## orthorhombic Ti3MoRh (space group Cmcm, No. 63)
DFT-r2SCAN results
magnetic moment: 0.00 Bohr magnetons per atom

## monoclinic Li8Ba2BiSb3 (space group Pm, No. 6)
PET-OMAD-S+D3(BJ) (machine-learned potential) results
cell volume per atom: 22.6 Å^3/atom

## MnAu8In2 (space group Immm)
DFT-r2SCAN results
N(E_F) with SOC: 0.34 per eV per atom

## KCa14B5N15 (space group P4/m), neutral N vacancy
DFT-r2SCAN results
change in net spin moment caused by a single vacancy: -0.62 μ_B

## cubic SrN2O6 (100)/rhombohedral ZnTiO3 (10-14) heterojunction
r2SCAN+rVV10 with HSE06 band edges results
VBO (SrN2O6 relative to ZnTiO3): -1.22 eV
CBO (SrN2O6 relative to ZnTiO3): -0.20 eV

## orthorhombic MgRh2B (space group Pmma, No. 51)
DFT-r2SCAN results
remark: elastically unstable
C11: 306 GPa
C12: 78.6 GPa
C13: 94.8 GPa
C22: 373 GPa
C23: 94.3 GPa
C33: 259 GPa

## tetragonal Y2NbIr4Si3 (space group P-4m2, No. 115)
DFT-r2SCAN results
electric field gradient V_zz at Y: 3.89 ×10²¹ V/m²
asymmetry parameter of the electric field gradient at Y: 0.45
electric field gradient V_zz at Nb: 4.06 ×10²¹ V/m²
asymmetry parameter of the electric field gradient at Nb: 0.00
Nb quadrupolar coupling constant C_Q (absolute value): 31.4 MHz
highest Nb NQR frequency: 5.23 MHz

## tetragonal Tl2Ba3SrCu2HgO10 (space group I4mm, No. 107)
r2SCAN+U results
n(Cu 3d) per atom summed over filled states: 9.2
mean energy of the filled copper 3d states measured from the valence band edge: -3.93 eV
n(Hg 5d) per atom summed over filled states: 9.6
mean energy of the filled mercury 5d states measured from the valence band edge: -7.81 eV
n(O 2p) per atom summed over filled states: 5.1
mean energy of the filled oxygen 2p states measured from the valence band edge: -3.02 eV

## ZrPd2Au (space group Pmmn)
DFT-r2SCAN results
reflectivity at 450 nm: 51 %
reflectivity at 550 nm: 50 %
reflectivity at 633 nm: 49 %
reflectivity at 650 nm: 48 %

## hexagonal LaCu2Al3 (space group P6/mmm, No. 191)
DFT-PBEsol results
minimum optical phonon frequency ω_min at the Γ point (imaginary modes negative): 112.4 cm⁻¹

## cubic SrHe2TiF6 (space group Fm-3m, No. 225)
DFT-HSE06 results
calculated band-gap energy: 7.22 eV

## amorphous Al0.65Si0.35O0.67N0.67
r2SCAN+rVV10 results
remark: a learned potential made the glass
harmonic c_V at 500 K: 0.990 J g⁻¹ K⁻¹
harmonic c_V at 600 K: 1.05 J g⁻¹ K⁻¹

## alpha-silver gallium oxide
DFT-HSE06 results
electron band mass: 0.36 m_e

## monoclinic Rb2ThCl6 (space group P2_1/c, No. 14)
r2SCAN+rVV10 results
electric field gradient V_zz at Rb: 1.00 ×10²¹ V/m²
asymmetry parameter of the electric field gradient at Rb: 0.86
Rb quadrupolar coupling constant C_Q (absolute value): 3.21 MHz
highest Rb NQR frequency: 1.79 MHz
electric field gradient V_zz at Th: 5.87 ×10²¹ V/m²
asymmetry parameter of the electric field gradient at Th: 0.72

## rhombohedral In12Ga7Sn (space group R-3, No. 148)
DFT-r2SCAN results
cell volume per atom: 24.1 Å^3/atom

## monoclinic Tl3Ac2NpS6 (space group C2/m, No. 12)
r2SCAN+rVV10 results
cell volume per atom: 29.6 Å^3/atom

## monoclinic CaPbC4N4S4 (space group C2, No. 5)
DFT-r2SCAN results
cell volume per atom: 18.2 Å^3/atom

## orthorhombic TmAuGa2 (space group Cmcm, No. 63)
DFT-r2SCAN results
density: 11.31 g/cm³
energy relative to the most stable decomposition products: -3 meV/atom
density of states at the Fermi level: 0.33 per eV per atom

## rhombohedral Sc2InC (space group R-3m, No. 166)
DFT-r2SCAN results
minimum Sc–C interatomic distance: 2.29 Å
minimum Sc–In interatomic distance: 3.24 Å

## tetragonal LaIr4Ge6 (space group I-42m, No. 121)
DFT-r2SCAN results
N(E_F): 0.20 per eV per atom

## cubic AlPd3 (space group Pm-3m, No. 221)
DFT-PBEsol results
minimum optical phonon frequency ω_min at the Γ point (imaginary modes negative): 129.0 cm⁻¹

## monoclinic Mo6Fe3NiN2 (space group P2_1, No. 4)
DFT-r2SCAN results
n(N 2p) per atom summed over filled states: 4.0
occupied N 2p band center relative to the Fermi level: -6.59 eV

## tetragonal Ba4Mg3Li (space group P4/mmm, No. 123)
AM05 results
formation energy: -0.03 eV/atom

## Pd5CuGa6 (space group Cmmm)
DFT-r2SCAN results
spectral width of the hyperbolic regime: 0.00 eV
⟨ε_2^inter⟩ (800–2500 nm): 34